compound	space group	case	theory	remark	result
Sr2Mg3Ag2	C2/m	-	r2SCAN	-	Mg–Ag nearest-neighbor distance 2.86 Å; Sr–Ag nearest-neighbor distance 3.25 Å
MgAgCl3 (magnesium silver chloride)	R-3	(11-20) surface, 13.0 Å film	r2SCAN	-	calculated Eg 3.42 eV
AgCu2TaS4 (silver copper tantalum sulfide)	P-42m	-	r²SCANh	-	electronic contribution to the dielectric constant 4.95; lowest optical phonon frequency at Γ 55 cm^-1; wavenumber of the highest vibrational mode at the Brillouin zone center with TO–LO splitting 422 cm^-1
Pm-3m YAg(110) on Fd-3m Bi2Sn2O7(110)	-	-	r²SCAN+rVV10	this method failed a lab check: work of separation	work of separation (WoS) 3.44 J/m2